Calculated properties

DFT (PBEsol) predicts that HfW2Si6 (C222, #21) has a unit cell volume of 252.6 Å³ and a number of formula units Z of 2.